Simulation summary

Compound & Space group & System & Method & Result \\
\hline
IrNiCuAl & No. 216 & - & PET-OMat-S (machine-learned potential) & lowest zone-centre optic mode frequency (negative when imaginary) 160.0 cm⁻¹ \\
NiAs-type TiS & - & applied [11-20]–[1-100] shear of +4.5% & HSE06 & lowest zone-centre optic mode frequency (negative when imaginary) 251.7 cm⁻¹ \\
TaW5 & No. 65 & - & EAM (force field) & lowest zone-centre optic mode frequency (negative when imaginary) 122.7 cm⁻¹ \\
BeCu2GeTe4 & No. 121 & - & r2SCAN & lowest zone-centre optic mode frequency (negative when imaginary) 63.28 cm⁻¹ \\
NaPbSb & No. 216 & - & BEEF-vdW & lowest zone-centre optic mode frequency (negative when imaginary) 87.08 cm⁻¹ \\
Ba2ZrTaO6 & No. 225 & - & HSE06 & lowest zone-centre optic mode frequency (negative when imaginary) 108.5 cm⁻¹ \\
CsLiHgTe2 & No. 119 & - & PET-MAD-S 1.6 (machine-learned potential) & lowest zone-centre optic mode frequency (negative when imaginary) 41.05 cm⁻¹ \\
MgCd2BeS4 & No. 6 & - & r2SCAN & lowest zone-centre optic mode frequency (negative when imaginary) 40.70 cm⁻¹; direction-averaged optical dielectric constant 4.866; mean long-wavelength refractive index 2.206 \\